Formula; Space group; Method; Remark; Net moment [μB/formula unit]
GaZn₂AgO₄; No. 121; DFT (r2SCAN); -; 0.00
GaNi₈Pt₂; No. 12; mTASK; another spin order may be lower; 6.18